Calculated properties

zinc-blende BP in F-43m
functional: r²SCAN+D3(BJ)-ATM
unit-cell volume (8 atoms): 92.53 Å³
volume per atom: 11.57 Å³

RbOsO4F in C2/m
functional: r2SCAN
unit-cell volume: 632.2 Å³
number of atoms in the cell: 28

γ-P3N5 in Imm2
functional: SevenNet-0 (machine-learned potential)
unit-cell volume (Z = 2): 152.3 Å³

K2Ca(SO4)2·H2O in P2_1/m
functional: r²SCAN+rVV10
unit-cell volume (32 atoms): 409.0 Å³

Cu2 Ni3 Ru1 in P3m1
functional: PBEsol
unit-cell volume (Z = 1): 68.13 Å³

Pt3 Sn1 in P-6m2
functional: r2SCAN
unit-cell volume: 522.9 Å³
number of formula units Z: 8

Rb2TiBrCl5 in I4mm
functional: PBEsol
unit-cell volume: 496.4 Å³
number of formula units Z: 2

Al2 Mo1 in I4/mmm
functional: PBE
unit-cell volume (6 atoms): 93.05 Å³
volume per atom: 15.51 Å³

Sr2AgCuAs2 in P-6m2
functional: HSE06
unit-cell volume: 143.5 Å³
number of atoms in the cell: 6

Mg1 Ni2 P1 in Pnma
functional: r2SCAN
unit-cell volume (16 atoms): 200.7 Å³

S12 Ta7 in C2/m
functional: r²SCAN+rVV10
unit-cell volume (38 atoms): 704.9 Å³

Ag1 Ba4 Cu1 O8 Sb2 in I4/mmm
functional: r2SCAN
unit-cell volume (32 atoms): 596.2 Å³